Computed values

With hybrid DFT (HSE06), we obtain for interstitial lithium diffusion in CdTe (q = +1) (remark: this method missed its lab check) a 3D migration barrier of 0.30 eV.
Calculations on interstitial gold diffusion in ordered zinc-blende Si0.5Ge0.5 (q = +1) with RPA+ on HSE06's orbitals yield a 3D migration barrier of 0.30 eV.
With DFT (r2SCAN), we obtain for interstitial antimony diffusion in ordered crystalline InGaZnO4 (q = +3) (remark: In r2SCAN a form with the displaced host atom further from the guest, or the host further rearranged, lies up to 0.3 eV below the lowest compact form) a migration energy along [0 1 0] of 1.53 eV and an upper bound to the energy barrier for 2D migration in the (0 0 1) plane of 1.65 eV.
Calculations on F migration by the interstitial mechanism in Sr5(PO4)3F (P63/m) (charge: -1, path: the easiest) with r2SCAN on a learned potential's paths yield a migration barrier of 0.02 eV.
Calculations on interstitial gallium diffusion in hexagonal La2O3 (q = +3) with hybrid DFT (HSE06) (remark: The lowest form's or the saddle's largest moves, in the smaller cell and then in HSE06, add up to over 0.8 Å, so HSE06's value is less sure) yield an E_m in the (0 0 1) plane of 0.98 eV.
Calculations on interstitial antimony diffusion in zinc-blende BAs (q = +1) with hybrid DFT (HSE06) yield a 3D migration barrier of 3.21 eV.
Calculations on migration of the potassium vacancy in KCl (q = -1) with hybrid DFT (HSE06) yield an activation energy for one nearest-neighbor hop (4.45 Å) of 0.65 eV.
With hybrid DFT (HSE06), we obtain for vacancy-assisted diffusion of substitutional niobium on tin sites in rutile SnO2 (q = -3) a migration energy along [0 0 1] of 3.82 eV and a highest solute-jump saddle-point energy E_sp of 3.08 eV.
Calculations on interstitial sulfur diffusion in monoclinic TlIn5S6 (#11) (path: the easiest) with HSE06 on a learned potential's paths yield a migration barrier of 1.54 eV.
Calculations on interstitial calcium diffusion in diamond-cubic C (q = +2, unpaired electrons: 2) with DFT (r2SCAN) (remark: In r2SCAN a form with the displaced host atom further from the guest, or the host further rearranged, lies up to 0.6 eV below the lowest compact form; If the spin changes on the way, to 0 unpaired electrons, the barrier in r2SCAN could be as low as 2.29 eV, or lower if opposite spins part; If the spin changes on the way, to 0 unpaired electrons, the barrier in HSE06 could be as low as 2.50 eV, or lower if opposite spins part) yield a 3D migration barrier of 2.46 eV.
With r2SCAN on a learned potential's paths, we obtain for Ca migration by the interstitial mechanism in CaAl2O(BO3)2 (R-3c) (charge: 2, path: the easiest) a migration barrier of 1.11 eV.
With DFT (r2SCAN), we obtain for vacancy-assisted diffusion of substitutional copper on zinc sites in ZnSe (q = -2, unpaired electrons: 1) a 3D migration barrier of 1.27 eV and a highest solute-jump saddle-point energy E_sp of 0.96 eV.
Calculations on migration of the aluminum vacancy in TiMo2AlC2 MAX phase (path: the easiest) with r2SCAN on a learned potential's paths yield a migration barrier of 0.62 eV.
Calculations on interstitial argon diffusion in θ-Al2O3 (q = 0) with RPA+ on r2SCAN's orbitals (remark: this method missed its lab check) yield a migration energy along the [0 1 0] direction of 0.36 eV.
With RPA+ on r2SCAN's orbitals, we obtain for Mo migration by the interstitial mechanism in GaAs (zinc-blende, charge 0) (remark: If the spin changes on the way, to 4 unpaired electrons, the barrier in r2SCAN could be as low as 1.26 eV; If the spin changes on the way, to 4 unpaired electrons, the barrier in HSE06 could be as low as 1.27 eV; If the spin changes on the way, to 2 unpaired electrons, the barrier in r2SCAN in the smaller cell could be as low as 1.69 eV) a 3D migration barrier of 2.10 eV.
With RPA+ on r2SCAN's orbitals, we obtain for interstitial ruthenium diffusion in monoclinic HfO2 (q = +1, unpaired electrons: 1) (remark: this method missed its lab check) an E_m in the (1 0 0) plane of 3.47 eV.
With r2SCAN+rVV10 on a learned potential's paths, we obtain for migration of the cadmium vacancy in cubic ordered CdTe0.25Se0.75 (#215) (ion charge: 2, path: the easiest) a migration barrier of 0.78 eV.
With r2SCAN on a learned potential's paths, we obtain for interstitial nitrogen diffusion in Zr2InN MAX phase (path: the easiest) a migration barrier of 1.21 eV.
With DFT (r2SCAN), we obtain for interstitial calcium diffusion in bulk 2H-WS2 (q = +2) (remark: r2SCAN's barrier changed by -0.29 eV from the smaller supercell to the larger, so it may not be converged in the cell's size) an E_m in the (0 0 1) plane of 1.59 eV.
With CCSD(T) embedded in RPA+, we obtain for interstitial potassium diffusion in α-quartz GeO2 (q = +1) (remark: this method missed its lab check) a migration energy along the [0 0 1] direction of 0.25 eV.
Calculations on interstitial fluorine diffusion in rhombohedral LaAlO3 (q = +1) with CCSD(T) embedded in RPA+ (remark: r2SCAN's barrier changed by +0.34 eV from the smaller supercell to the larger, so it may not be converged in the cell's size; At the highest saddle the closed shell isn't the lowest electronic state; r2SCAN's value in the smaller cell, where this and the later corrections are taken, differs from the larger cell's by 0.42 eV; In earlier runs, with structures that HSE06 relaxed itself, its barrier was 2.61 eV, so r2SCAN's may not suit this or the later methods; The program warned of gap_may_close; A doubles amplitude reaches 0.17, so one determinant may be a poor start; this method missed its lab check) yield an E_m in the (0 0 1) plane of 2.88 eV.
Calculations on interstitial lithium diffusion in GaSb (q = +1) with RPA+ on HSE06's orbitals yield a 3D migration barrier of 0.40 eV.
Calculations on S migration by the interstitial mechanism in Si3N4 (β-phase, charge -2) with hybrid DFT (HSE06) (remark: this method missed its lab check) yield a migration energy along the [0 0 1] direction of 0.09 eV.
With DFT (r2SCAN), we obtain for vacancy-assisted diffusion of substitutional magnesium on zinc sites in zinc-blende ZnS (q = -2) (remark: this method missed its lab check) a 3D migration barrier of 1.32 eV.